Ni3PtPd8Tl4 (I4/mmm) by DFT (PBEsol) (remark: another spin order may be lower) → magnetic moment 2.03 μB per formula unit
trigonal Ca6N3I2F (P-3m1) by r2SCAN meta-GGA → magnetic moment 0.00 μB per formula unit
tetragonal Ga3Co4Fe (P4/mmm) by DFT (PBEsol) (remark: other calculations of this phase find no net moment) → magnetic moment 5.29 μB per formula unit
cubic Al2PdNi3Hf2 (Pn-3m) by r2SCAN meta-GGA → magnetic moment 0.00 μB per formula unit
rhombohedral LiNaSb2Te4 (R-3m) by r2SCAN meta-GGA → magnetic moment 0.00 μB per formula unit
orthorhombic CuSiSO2 (Pmc21) by r2SCAN+SOC → magnetic moment 0.40 μB per formula unit
orthorhombic NiBiTe (Pmn21) by DFT (PBEsol) → magnetic moment 0.00 μB per formula unit
CsHgClF2 (P4/mmm) by r2SCAN+rVV10 → magnetic moment 0.00 μB per formula unit
MgVGe (P4/nmm) by r2SCAN meta-GGA → magnetic moment 0.00 μB per formula unit
monoclinic InFeLi2O4 (Pm) by r2SCAN+U → magnetic moment 0.00 μB per formula unit
rhombohedral PbTa3P6O24 (R3) by r2SCAN meta-GGA → magnetic moment 1.00 μB per formula unit
tetragonal InPd6Fe (P4/mmm) by DFT-LDA → magnetic moment 4.17 μB per formula unit
orthorhombic PdNi3 (Imm2) by WC (remark: another spin order may be lower) → magnetic moment 2.26 μB per formula unit
orthorhombic TiRuHf2O8 (C222) by PW91 (remark: another spin order may be lower) → magnetic moment 2.01 μB per formula unit
cubic Ge3Se4 (Fd-3m) by r2SCAN+rVV10 → magnetic moment 0.00 μB per formula unit
NaSn2I5 (I4/mcm) by r2SCAN+rVV10 → magnetic moment 0.00 μB per formula unit
orthorhombic Pu2RbO7 (Imma) by r2SCAN meta-GGA → magnetic moment 3.0 μB per formula unit
hexagonal Be2Ru (P63/mmc) by r2SCAN meta-GGA (remark: the magnetic order is undecided) → magnetic moment 0.35 μB per formula unit
YMoO3 (Pnma) by r2SCAN+U → magnetic moment 0.00 μB per formula unit
rhombohedral GaBiO3 (R3c) by HSE06 hybrid DFT → magnetic moment 0.00 μB per formula unit
tetragonal CaTh4As6O24 (I-4m2) by r2SCAN meta-GGA → magnetic moment 0.00 μB per formula unit
Mn2HfTiO6 (R3) by DFT (PBE) → magnetic moment 0.00 μB per formula unit
Na4Ce3YS8 (R-3m) by r2SCAN meta-GGA → magnetic moment 3.00 μB per formula unit
trigonal Sn2La4ICl3 (P3m1) by r2SCAN+rVV10 → magnetic moment 0.00 μB per formula unit